Formula	Space group	Theory	Unit cell volume [Å³]	Number of atoms in the cell
SnSi₇	Pmm2	PET-OMAD-S (machine-learned potential)	172.1	8